| Formula | Space group | Functional | Result |
|---|---|---|---|
| NiSe | P4_2/m, tetragonal | r²SCAN+rVV10 | unit cell volume (Z = 8) 268.3 Å³ |
| LiZn2SbSe4 | I-42m | DFT (PBEsol) | unit cell volume (Z = 2) 403.9 Å³ |
| CdIrLa | Cmcm, orthorhombic | DFT (r2SCAN) | unit cell volume (12 atoms) 289.1 Å³ |
| (C6H10N2)Br2 | P-1, triclinic | r²SCAN+rVV10 | unit cell volume 208.8 Å³; number of atoms in the cell 20 |